Formula  Space group  Functional  Remark  Result
amorphous Fe₆₈Si₉B₂₃ (at.%)  -  r²SCAN  a learned potential made the glass  mass density 6.944 g cm⁻³; average coordination number 11.92; bond length averaged over all bonds 2.441 Å; formation energy relative to the pure elements -0.049 eV atom⁻¹
CdK₆Te₄  P6₃mc  r2SCAN+rVV10  -  ρ 3.29 g cm⁻³; decomposition energy (negative if stable) -29 meV per atom; E_coh 2.69 eV atom⁻¹
AuAgNa₄  I422  r²SCAN  -  ρ 4.29 g cm⁻³; decomposition energy (negative if stable) 11 meV per atom; E_coh 1.92 eV atom⁻¹; DOS at the Fermi level 0.31 per eV per atom
Sn₃Sc₂Ba  P3̄m1  r²SCAN  -  ρ 5.36 g cm⁻³; decomposition energy (negative if stable) 160 meV per atom; E_coh 3.90 eV atom⁻¹; DOS at the Fermi level 0.52 per eV per atom
InPtLi₂  F4̄3m  GGA-PBEsol  -  ρ 8.63 g cm⁻³; DOS at the Fermi level 0.35 per eV per atom
Pd₅Li₃  Cmmm  r²SCAN  -  ρ 8.20 g cm⁻³; decomposition energy (negative if stable) 57 meV per atom; E_coh 3.47 eV atom⁻¹; DOS at the Fermi level 0.66 per eV per atom
SrSb₂F₁₀  Cc  r2SCAN+rVV10  -  ρ 4.57 g cm⁻³
Mo₃MgF₂₀  C2/m  r2SCAN+U+rVV10  -  ρ 3.51 g cm⁻³; decomposition energy (negative if stable) 47 meV per atom